Calculated properties

rev-vdW-DF2 gives tetradymite (Bi2STe2) a volume of the unit cell (hexagonal axes) of 474.8 Å³ and a number of atoms in the cell of 15.